crystal & space group & functional & result \\
\hline
NaCrSe2 & Fd-3m & DFT (PBE) & volume of the conventional unit cell 1327 Å³; number of atoms in the cell 64; volume per atom 20.73 Å³ \\
Ca3Cu2O4Cl2 & I4/mmm & DFT (r2SCAN) & volume of the conventional unit cell 317.2 Å³; number of atoms in the cell 22 \\
YBi2FeO6 & R3 & PET-OMat-S (machine-learned potential) & volume of the conventional unit cell (hexagonal axes) 434.4 Å³; number of atoms in the cell 30 \\
SrC2-II & C2/c & DFT (PBE) & volume of the conventional unit cell 235.3 Å³; number of formula units Z 4 \\
MgCu4Si & F-43m & DFT (r2SCAN) & volume of the conventional unit cell (Z = 4) 313.4 Å³ \\
BaAu2SiSe4 & I222 & MS0 & volume of the conventional unit cell (Z = 2) 450.7 Å³; volume per atom 28.17 Å³ \\
Mo7CrN8 & Cm & PET-OMat-S (machine-learned potential) & volume of the conventional unit cell 317.0 Å³; number of atoms in the cell 32 \\
Ac2PbSb & R-3m & DFT (r2SCAN) & volume of the conventional unit cell (hexagonal axes, Z = 3) 481.6 Å³ \\
LaPdPtGe2 & I-4m2 & DFT (PBEsol) & volume of the conventional unit cell 190.6 Å³; number of formula units Z 2; volume per atom 19.06 Å³ \\
La2Sb & I4/mmm & DFT (PBE) & volume of the conventional unit cell 395.3 Å³; number of formula units Z 4 \\
ordered Mg0.25Zn0.75F2 & Immm & SevenNet-l3i5 (machine-learned potential) & volume of the conventional unit cell 287.9 Å³; number of atoms in the cell 24 \\
ZrZnInAl & P4/mmm & DFT (r2SCAN) & volume of the conventional unit cell (Z = 2) 147.1 Å³ \\